Simulation summary

* tetragonal SnAuSb2 (1 1 0) [I-42d, #122], d_slab = 4.5 Å: PBEsol+D3(BJ) density of electronic states g(E) within roughly 0.2 eV on either side of the Fermi level 0.668 states/eV per atom